At the r2SCAN level, MgGaAlO<sub>4</sub> (P4<sub>1</sub>22, No. 91) shows a size of the Ga NMR quadrupolar coupling C<sub>Q</sub> of 11.3 MHz, a highest Ga NQR frequency of 5.67 MHz, an Al-site V<sub>zz</sub> of -0.69 ×10²¹ V/m², a quadrupole asymmetry parameter for aluminum of 0.05, a size of the Al NMR quadrupolar coupling C<sub>Q</sub> of 2.44 MHz and a highest Al NQR frequency of 0.732 MHz.
According to r2SCAN+rVV10, C<sub>4</sub>H<sub>9</sub>CuNO<sub>3</sub> (P2<sub>1</sub>/c, No. 14) has a size of the Cu NMR quadrupolar coupling C<sub>Q</sub> of 48.5 MHz and a highest Cu NQR frequency of 24.3 MHz.